Crystal; Symmetry; Method; Mean free path of electrons at 300 K in r2SCAN [nm]
trigonal Li5Ga4; P-3m1; phonons alone in r2SCAN, at 300 K; 17.1
cubic MgRhSb; F-43m; phonons alone in r2SCAN, at 300 K; 7.4